Simulation summary

Task: estimate the r2SCAN result for InScRb₂Br₆ (R3̄).
Answer: unit cell volume (hexagonal axes, Z = 3) 1103 Å³

Q: What does PBEsol give for Pd₅Mn₃ (P2/m)?
A: The unit cell volume is 113.2 Å³ and the number of atoms in the cell is 8.

Task: estimate the r²SCAN+U result for KTlCoWO6 (Imm2).
Answer: unit cell volume (Z = 2) 247.8 Å³ and volume per atom 12.39 Å³

Task: estimate the SOGGA11 result for YSc2AlN4 (Cm).
Answer: unit cell volume 184.0 Å³ and number of atoms in the cell 16

Task: estimate the r2SCAN result for Ti₁₁O₁₄ (C2/m).
Answer: unit cell volume 500.5 Å³ and number of atoms in the cell 50

Task: estimate the HSE06 result for AlGa₄N₄P (R3m).
Answer: unit cell volume (hexagonal axes, Z = 3) 382.6 Å³ and volume per atom 12.75 Å³

Task: estimate the LDA result for CaTiF6 (R-3) (remark: doubtful: it relaxed to a cell whose proportions differ from the given one's by over 8%).
Answer: unit cell volume (hexagonal axes) 325.3 Å³ and number of atoms in the cell 24

Q: What does r²SCAN+rVV10 give for Ca₂Na₂N (P3̄m1)?
A: The unit cell volume (Z = 2) is 284.8 Å³.